First-principles data

## La6YAl2 [C2/m]
DFT (r2SCAN) results
net magnetic moment: 0.00 μB per formula unit

## TlNbSe3 [P21/c]
r²SCAN+rVV10 results
net magnetic moment: 0.00 μB per formula unit

## CoNi [R3̄m, No. 166]
DFT (r2SCAN) results
net magnetic moment: 2.5 μB per formula unit

## Cs₂SrF₄ [Cmcm, No. 63]
DFT (PBEsol) results
net magnetic moment: 0.00 μB per formula unit

## HfVS₄ [C2/m, No. 12]
PBE+D3(BJ) results
net magnetic moment: 1.00 μB per formula unit

## Co₂Zr₂TaN₅ [P1, No. 1]
DFT (r2SCAN) results
remark: the magnetic order is undecided
net magnetic moment: 1.79 μB per formula unit

## Tl2Sr2TiNb2O10 [Ccc2]
DFT (r2SCAN) results
net magnetic moment: 0.00 μB per formula unit

## GdIn₃₁As₃₂ [P4̄3m, No. 215]
r²SCAN+rVV10 results
remark: the magnetic order is undecided
net magnetic moment: 7.00 μB per formula unit